{"compound": "delta-titanium hydride", "space_group": "Fm-3m, no. 225", "method": "PBE", "density of states within about 0.4 eV of the Fermi level [states/eV per atom]": 0.479}
{"compound": "Ti4InAlC2", "space_group": "P-6m2, no. 187", "method": "RPBE", "density of states within about 0.4 eV of the Fermi level [states/eV per atom]": 0.386}
{"compound": "Cu3Au-type Pt3Cd", "system": "point defect Ga(Cd), 1/8 substitution", "method": "r²SCAN", "density of states within about 0.4 eV of the Fermi level [states/eV per atom]": 0.773}
{"compound": "Ti2CN", "space_group": "P4/mmm", "method": "r²SCAN", "density of states within about 0.4 eV of the Fermi level [states/eV per atom]": 0.290}
{"compound": "TaW", "space_group": "Pm-3m, no. 221", "system": "superlattice with 1/1 periodicity", "method": "LDA", "density of states within about 0.4 eV of the Fermi level [states/eV per atom]": 0.634, "Drude plasma energy (mean over directions) [eV]": 8.417, "resistivity times mean free path, ρλ (mean over directions) [10⁻¹⁶ Ω m²]": 6.463}
{"compound": "RuIrCo", "space_group": "P3m1, no. 156", "method": "r²SCAN", "density of states within about 0.4 eV of the Fermi level [states/eV per atom]": 1.047, "spin polarisation near the Fermi level [%]": -20.13, "largest spin moment on one atom [μB]": 1.798}
{"compound": "D022 NbAl3", "space_group": "I4/mmm", "method": "vdW-DF-cx", "density of states within about 0.4 eV of the Fermi level [states/eV per atom]": 0.157}
{"compound": "HfTi3C2N2", "space_group": "Pmm2", "method": "PBEsol", "density of states within about 0.4 eV of the Fermi level [states/eV per atom]": 0.267}